Within r²SCAN+rVV10 and r²SCAN, GaPS2Se2 [No. 1] (remark: signs depend on the cell's orientation) is found to have a piezoelectric coefficient e11 of -0.07 C/m², a piezoelectric coefficient e12 of -0.04 C/m², a piezoelectric coefficient e13 of -0.01 C/m², a piezoelectric coefficient e14 of -0.04 C/m², a piezoelectric coefficient e15 of 0.03 C/m² and a piezoelectric coefficient e16 of -0.01 C/m².

Within DFT (PBEsol), the neutral gold vacancy (V_{Au}) in AgAuHf [No. 107] (27 atoms per supercell, pure elements as reference) is found to have an E_f of 2.11 eV.

AsBCa3O3 [No. 194] was studied in DFT (r2SCAN), where its harmonic average of the effective mass of holes over crystal directions equals 0.830 m_0.

Within r²SCAN+U, FeGaO5Sr2 [No. 36] (calculated at 300 K) is found to have a median mean free path of heat carriers of 16 nm, a median v_g of heat-carrying phonons of 2.8 km s⁻¹ and a τ_median of heat-conducting phonons of 5.0 ps.

Within DFT (r2SCAN), Na2CaTiO4 [I-42m] is found to have a valence-band hole effective mass within the ab plane of 8.4 m_0.

CS2Sc3 [No. 71] was studied in DFT (r2SCAN), where its shear modulus equals 87.4 GPa, its E equals 210 GPa, its Poisson ratio equals 0.20, its crystallographic density D_x equals 3.63 g/cc, its inverse volume compressibility equals 117 GPa and its Ranganathan–Ostoja-Starzewski anisotropy index equals 0.13.

amorphous Sb34P14Te52 was studied in r²SCAN+rVV10 (remark: a learned potential made the glass), where its mass density ρ_m equals 5.56 g/cc.

Within DFT (r2SCAN), Eu2GeRuO8 [P1] is found to have a magnetic moment per atom of 1.17 μ_B/atom.